Computed values

With SevenNet-0+D3(BJ) (machine-learned potential), we obtain for C7H7FO4 (space group P-1) a unit cell volume of 385.2 Å³ and a number of formula units Z of 2.

With r2SCAN, we obtain for Na2AsPS4 (space group P1) a unit cell volume (Z = 1) of 187.2 Å³.

Calculations on Ga4 Se3 Te1 (space group Pm) with rev-vdW-DF2 yield a unit cell volume of 211.1 Å³ and a number of formula units Z of 1.

With SevenNet-l3i5 (machine-learned potential), we obtain for InGaAl4N3P3 (space group Cm) a unit cell volume (24 atoms) of 381.3 Å³.

With r2SCAN+rVV10, we obtain for S1 Si1 (space group Cmcm) a unit cell volume (8 atoms) of 177.4 Å³ and a volume per atom of 22.18 Å³.

Calculations on ordered Sn0.25Si0.75 (space group P-6m2) with optPBE-vdW yield a unit cell volume (8 atoms) of 193.3 Å³.

Calculations on Cu1 F8 Na2 Pd1 (space group Cmmm) with r2SCAN yield a unit cell volume of 314.9 Å³, a number of formula units Z of 2 and a volume per atom of 13.12 Å³.

With rev-vdW-DF2, we obtain for Nb11 Ta7 Te24 (space group P2/m) a unit cell volume of 1001 Å³ and a number of atoms in the cell of 42.

With r2SCAN, we obtain for Ag1 Ga1 O5 Si1 (space group Pmma) a unit cell volume (Z = 2) of 206.4 Å³.

Calculations on Ba2 Hf1 O6 Ti1 (space group P4/mmm) with r2SCAN yield a unit cell volume (10 atoms) of 136.4 Å³.

Calculations on O9 V2 Zn4 (space group P-3c1) with PBE+U yield a unit cell volume (Z = 2) of 317.7 Å³.

Calculations on Ca1 K1 Nb1 O6 W1 (space group F-43m) with PET-OMAD-S (machine-learned potential) yield a unit cell volume (40 atoms) of 495.3 Å³.